C24H26N8 (space group P-1); r2SCAN with spin–orbit coupling; spin-orbit-induced spin splitting in the valence band: 0.00 meV; VB spin-splitting coefficient α: 0.00 eV Å; spin-orbit-induced spin splitting in the conduction band: 0.00 meV; spin-splitting strength α in the conduction band: 0.00 eV Å
AgTeO3 (space group P21/m); r2SCAN with spin–orbit coupling; spin-orbit-induced spin splitting in the valence band: 0.00 meV; VB spin-splitting coefficient α: 0.00 eV Å; spin-orbit-induced spin splitting in the conduction band: 0.00 meV; spin-splitting strength α in the conduction band: 0.00 eV Å
Ag2AsHSe4 (space group P1); r2SCAN with spin–orbit coupling; spin-orbit-induced spin splitting in the valence band: 45 meV; spin-orbit-induced spin splitting in the conduction band: 6 meV; spin-splitting strength α in the conduction band: 0.34 eV Å
NaBiHgF6 (space group P3); r2SCAN with spin–orbit coupling; spin-orbit-induced spin splitting in the valence band: 0.00 meV; spin-orbit-induced spin splitting in the conduction band: 240 meV
Tl3OAt (space group P63/mmc); r2SCAN with spin–orbit coupling; spin-orbit-induced spin splitting in the valence band: 0.00 meV; VB spin-splitting coefficient α: 0.00 eV Å; spin-orbit-induced spin splitting in the conduction band: 0.00 meV; spin-splitting strength α in the conduction band: 0.00 eV Å
Ba3(PO4)2 (space group P21/c); r2SCAN with spin–orbit coupling; spin-orbit-induced spin splitting in the valence band: 0.00 meV; VB spin-splitting coefficient α: 0.00 eV Å; spin-orbit-induced spin splitting in the conduction band: 0.00 meV; spin-splitting strength α in the conduction band: 0.00 eV Å
KLiSnSe2 (space group C2/m); r2SCAN with spin–orbit coupling; spin-orbit-induced spin splitting in the valence band: 0.00 meV; VB spin-splitting coefficient α: 0.00 eV Å; spin-orbit-induced spin splitting in the conduction band: 0.00 meV; spin-splitting strength α in the conduction band: 0.00 eV Å
La2O2(SO4) (space group C2/c); r2SCAN with spin–orbit coupling; spin-orbit-induced spin splitting in the valence band: 0.00 meV; VB spin-splitting coefficient α: 0.00 eV Å; spin-orbit-induced spin splitting in the conduction band: 0.00 meV; spin-splitting strength α in the conduction band: 0.00 eV Å
SrAs (space group P-6m2); r2SCAN with spin–orbit coupling; spin-orbit-induced spin splitting in the valence band: 0.00 meV; spin-orbit-induced spin splitting in the conduction band: 0.00 meV
LiBi2InO6 (space group R3); r2SCAN with spin–orbit coupling; spin-orbit-induced spin splitting in the valence band: 7 meV; spin-orbit-induced spin splitting in the conduction band: 12 meV; spin-splitting strength α in the conduction band: 0.14 eV Å
C18H13Cl2NO3 (space group P-1); r2SCAN with spin–orbit coupling; spin-orbit-induced spin splitting in the valence band: 0.00 meV; VB spin-splitting coefficient α: 0.00 eV Å; spin-orbit-induced spin splitting in the conduction band: 0.00 meV; spin-splitting strength α in the conduction band: 0.00 eV Å
CsNa2BiCl6 (space group R3); r2SCAN with spin–orbit coupling; spin-orbit-induced spin splitting in the valence band: 24 meV; spin-orbit-induced spin splitting in the conduction band: 20 meV; spin-splitting strength α in the conduction band: 0.18 eV Å